Simulation summary

SnCa4S5 (No. 79) by DFT-r2SCAN => bandgap pressure coefficient α_P -119 meV/GPa, computed derivative of the band gap with respect to ln V 6.88 eV, computed hydrostatic deformation potential of the lowest direct gap (dE/d ln V) 4.93 eV, bulk modulus under hydrostatic loading 58.0 GPa